Task: estimate the r²SCAN+rVV10 result for C₇H₈OS₂ (Pca2₁).
Answer: n(C 2p) per atom summed over filled states 2.9, VBM-referenced center of mass of the occupied C 2p partial DOS -4.99 eV, n(H 1s) per atom summed over filled states 0.7, VBM-referenced center of mass of the occupied H 1s partial DOS -5.52 eV, n(O 2p) per atom summed over filled states 4.8 and VBM-referenced center of mass of the occupied O 2p partial DOS -3.40 eV

Q: What does r²SCAN+U give for Ba2Np2O7 (Imma)?
A: The n(O 2p) per atom summed over filled states is 4.8 and the VBM-referenced center of mass of the occupied O 2p partial DOS is -3.23 eV.

Q: What does r2SCAN meta-GGA give for BaPbSi₃O₉ (P6̄c2)?
A: The n(Si 3p) per atom summed over filled states is 0.9, the VBM-referenced center of mass of the occupied Si 3p partial DOS is -4.16 eV, the n(O 2p) per atom summed over filled states is 5.1 and the VBM-referenced center of mass of the occupied O 2p partial DOS is -2.41 eV.

Task: estimate the r2SCAN meta-GGA result for intermetallic LaPdAu (Cmcm).
Answer: n(La 5d) per atom summed over filled states 2.1, occupied La 5d band centre relative to EF -2.65 eV, n(La 4f) per atom summed over filled states 0.2, occupied La 4f band centre relative to EF -2.64 eV, n(Pd 4d) per atom summed over filled states 9.3 and occupied Pd 4d band centre relative to EF -3.11 eV

Task: estimate the r2SCAN meta-GGA result for palladium platinum gold oxide (PdPt₂AuO₆) (Cmmm).
Answer: n(Pd 4d) per atom summed over filled states 8.5, occupied Pd 4d band centre relative to EF -2.67 eV, n(Pt 5d) per atom summed over filled states 7.7, occupied Pt 5d band centre relative to EF -4.47 eV, n(Au 5d) per atom summed over filled states 9.3 and occupied Au 5d band centre relative to EF -2.99 eV

Task: estimate the r2SCAN meta-GGA result for indium gallium sulfide (In₅GaS₆) (P2₁/m).
Answer: n(In 5s) per atom summed over filled states 1.0, VBM-referenced center of mass of the occupied In 5s partial DOS -5.73 eV, n(In 5p) per atom summed over filled states 1.6, n(Ga 4s) per atom summed over filled states 1.9, VBM-referenced center of mass of the occupied Ga 4s partial DOS -3.55 eV and n(Ga 4p) per atom summed over filled states 1.0

Task: estimate the r2SCAN meta-GGA result for intermetallic Na₂BaCd₂Sn₂ (R3̄m).
Answer: n(Sn 5p) per atom summed over filled states 4.1 and occupied Sn 5p band centre relative to EF -1.76 eV

Task: estimate the r2SCAN meta-GGA result for ordered Mg₀.₅Zn₀.₅Ru (P4mm).
Answer: n(Ru 4d) per atom summed over filled states 7.5, occupied Ru 4d band centre relative to EF -3.15 eV, n(Zn 3d) per atom summed over filled states 10 and occupied Zn 3d band centre relative to EF -7.90 eV

Task: estimate the r2SCAN meta-GGA result for calcium tin fluoride (CaSn₂F₆) (C2/c).
Answer: n(Sn 5s) per atom summed over filled states 1.6, VBM-referenced center of mass of the occupied Sn 5s partial DOS -3.50 eV, n(Sn 5p) per atom summed over filled states 0.9, VBM-referenced center of mass of the occupied Sn 5p partial DOS -3.50 eV, n(F 2p) per atom summed over filled states 5.7 and VBM-referenced center of mass of the occupied F 2p partial DOS -4.11 eV

Task: estimate the r²SCAN+rVV10 result for rubidium radium chloride (Rb₄RaCl₆) (Cmcm).
Answer: n(Rb 4p) per atom summed over filled states 6.0, VBM-referenced center of mass of the occupied Rb 4p partial DOS -8.35 eV, n(Cl 3p) per atom summed over filled states 5.8 and VBM-referenced center of mass of the occupied Cl 3p partial DOS -0.60 eV

Q: What does r2SCAN meta-GGA give for Cd4Al6MoO16 (I-43m)?
A: The n(O 2p) per atom summed over filled states is 5.2 and the VBM-referenced center of mass of the occupied O 2p partial DOS is -1.73 eV.

Q: What does r2SCAN meta-GGA give for La2AuIn2 (C2/m)?
A: The n(La 5d) per atom summed over filled states is 2.0, the occupied La 5d band centre relative to EF is -1.79 eV, the n(La 4f) per atom summed over filled states is 0.1, the occupied La 4f band centre relative to EF is -1.17 eV, the n(Au 5d) per atom summed over filled states is 9.5 and the occupied Au 5d band centre relative to EF is -4.64 eV.